First-principles data

TiNbO4 [I-4m2]
functional: PBEsol
magnetic moment: 0.56 μB/formula unit

K2MgSiO4 [Pca21]
functional: r2SCAN
magnetic moment: 0.00 μB/formula unit

TaS2I2 [C2/m]
functional: r2SCAN
magnetic moment: 0.00 μB/formula unit

CoNiTi2O6 [R3]
functional: PBEsol
remark: not the ground state
magnetic moment: 5.0 μB/formula unit